NiAs-type IrSn [P63/mmc]; PBEsol; entropy S at T = 298.15 K 79.36 J/(mol K)
Pd$_4$Au$_3$Zn [I4/mmm, no. 139]; r2SCAN; distance to the convex hull 24 meV/atom; E$_{coh}$ per atom 3.75 eV per atom; D(E$_F$) 0.51 per eV per atom; bare Sommerfeld coefficient 9.52 mJ/(mol K²); crystallographic density D$_x$ 14.3 g/cm³; DFT+SOC formation energy -0.239 eV per atom